Calculated properties

According to r²SCAN, monoclinic Lu2ScAlO6 (space group C2/m) (+3% uniaxial strain along [010]) has a d_max from Lu to its first coordination shell of 2.271 Å and a mean transverse normal strain of -0.661 %.